Calculated properties

Formula  Symmetry  Method  Volume-normalized absorption cross section of a small nanosphere in water (400–700 nm) [μm²/μm³]  Volume-normalized absorption cross section of a small nanosphere in water (700–1350 nm) [μm²/μm³]
Ta6Mo5Sn  Immm  DFT (r2SCAN)  9.9  3.7
Ca2Pt5Be4  Fmmm  DFT (r2SCAN)  20  3.5